First-principles data

Q: What does DFT-PBEsol give for BaLuCuS2Te (space group Cmcm)?
A: The mass density is 6.139 g/cm^3, the mean nearest-neighbor separation is 2.555 Å, the cell length a is 4.008 Å, the lattice parameter b is 14.34 Å, the c is 10.69 Å and the average distance from the Lu site to its 10 nearest neighbors is 3.019 Å.

Q: What does HSE06+SOC give for CB electrons in AgO8P2Sb (space group P-3)?
A: The (PF/τ)_max (300 K) is 3.0 ×10¹⁰ W/(m K² s), the (PF/τ)_max (600 K) is 8.1 ×10¹⁰ W/(m K² s) and the (PF/τ)_max (900 K) is 14 ×10¹⁰ W/(m K² s).

Task: estimate the DFT-r2SCAN result for a statistically disordered mixed crystal of (Y0.625La0.375)2O3 (space group Ia-3).
Answer: enthalpy of formation -3.78 eV atom⁻¹

Task: estimate the DFT-PBEsol result for Pb7STe6 (space group C2/m).
Answer: calculated Eg (direct) 0.534 eV

Q: What does DFT-r2SCAN give for K2MoO6Pa (space group I4/mmm)?
A: The antiferromagnetic-to-paramagnetic transition temperature is 56 K, the molecular-field ordering temperature is 129 K and the Weiss temperature is -112 K.

Task: estimate the r2SCAN+rVV10 with HSE06 band edges result for rhombohedral RbYS2 (10-11) with a hexagonal Zr (10-10) overlayer (remark: this method failed a lab check: a barrier's change between two metals on one substrate).
Answer: Ec − EF at the interface 0.29 eV and EF − Ev at the interface 2.93 eV

Task: estimate the r2SCAN shifted to the HSE06 gap result for Ag2O6TeZr (space group R-3).
Answer: optical absorption edge at 1 μm⁻¹ (direct transitions only) 3.91 eV, calculated absorption onset energy minus bandgap 0.46 eV, optical absorption edge at 10 μm⁻¹ (direct transitions only) 4.92 eV, α_direct at λ = 589 nm 0.00 per μm and η_max of an ideal 0.5 μm thick solar cell (direct transitions only) 0.2 %

Q: What does r2SCAN+rVV10 give for NaAs4O6Br (space group Pnma)?
A: The energy above the convex hull is 0.0 meV atom⁻¹, the cohesive energy is 4.06 eV atom⁻¹ and the mass density is 4.24 g/cm^3.

Q: What does DFT-PBEsol give for Au5Cd (space group P-62m)?
A: The lowest optical phonon frequency at Γ (imaginary shown as negative) is 50.83 cm⁻¹, the phonon resistivity ρph perpendicular to c at T = 300 K is 4.716 uOhm cm, the phonon-limited resistivity along the c axis at 300 K is 3.992 uOhm cm, the electron-phonon coupling strength λ is 0.239 and the mean free path le of conduction electrons at 300 K is 22.13 nm.

Q: What does DFT-HSE06 give for CuSbTe (space group C2/m)?
A: The calculated smallest direct gap is 0.46 eV and the calculated Eg (with SOC) is 0.00 eV.

Q: What does rVV10 give for a sheet of NbW4S8Se2 (space group Cm) (2 layers)?
A: The cleavage energy Ecl is 0.50 J/m2.

Q: What does PBEsol+DMFT at 600 K with a fixed double counting, paramagnetic give for CoGe8Lu4 (space group Pmm2)?
A: The DMFT-calculated electronic gap of the paramagnet is 0.0 eV, the ratio of the DMFT effective mass to the band mass is 1.08, the DMFT-calculated electronic heat capacity coefficient per f.u. is 13.4 mJ/(mol K²), the DMFT instantaneous local magnetic moment is 1.36 Bohr magnetons and the long-time local moment from DMFT is 0.13 Bohr magnetons.